According to r²SCAN, monoclinic CuSScSe (space group No. 12) has a unit cell volume of 313.5 Å³ and a number of formula units Z of 4.

According to r2SCAN+U, monoclinic O6SiV2 (space group No. 5) has a unit cell volume of 443.9 Å³ and a number of formula units Z of 4.